DFT results

Formula  Functional  Remark  Formation energy [eV/atom]
glassy germanium-antimony-tellurium-selenium (9 at.% Ge, 8 at.% Sb, 70.5 at.% Te and 12.4 at.% Se)  r2SCAN+D3  a learned potential made the glass  0.034
glassy gallium-antimony-tellurium-selenium (7 at.% Ga, 9 at.% Sb, 25.2 at.% Te and 58.8 at.% Se)  r2SCAN+D3  a learned potential made the glass  -0.077